First-principles data

formula & method & cell volume V (2 atoms) [Å³] & volume per atom [Å³] \\
\hline
bcc lithium & revPBE & 42.30 & 21.15 \\